First-principles data

| Compound | Space group | Theory | Result |
|---|---|---|---|
| Na3AsTe3 | P213 | r²SCAN+rVV10 | unit-cell volume (Z = 4) 839.7 Å³ |
| Rb2Cu2TeSe | Amm2 | DFT-PBEsol | conventional cell volume (12 atoms) 413.7 Å³ |
| Sr2Bi2O2S3 | C2/m | DFT-r2SCAN | unit-cell volume (Z = 2) 411.8 Å³; volume per atom 22.88 Å³ |
| InGa2ScN4 | P-42m | SevenNet-l3i5 (machine-learned potential) | conventional cell volume 107.6 Å³; number of formula units Z 1; volume per atom 13.45 Å³ |
| Sr2ScRuO6 | P21/c | DFT-PBE | cell volume 258.4 Å³; number of formula units Z 2 |
| bismuth ruthenium sulfide (BiRuS) | Pbca | DFT-r2SCAN | cell volume V (Z = 8) 467.0 Å³ |
| zinc-blende InP | F-43m | GFN1-xTB (tight binding) | cell volume V 213.3 Å³; number of formula units Z 4 |
| B2 IrAl | - | DFT-r2SCAN | unit cell volume (Z = 1) 26.80 Å³ |
| Mg-Hf-Ti-Ni compound MgHf4TiNi6 | Imm2 | DFT-r2SCAN | unit-cell volume (24 atoms) 363.6 Å³ |
| cadmium cobalt selenide (CdCoSe2) | Cm | DFT-PBEsol | unit cell volume 185.2 Å³; number of atoms in the cell 8 |
| rutile TiO2 | - | r²SCAN+U | unit-cell volume (6 atoms) 62.70 Å³ |
| Sr2Mn2P2N | C2/m | DFT-r2SCAN | unit cell volume 266.7 Å³; number of atoms in the cell 14; volume per atom 19.05 Å³ |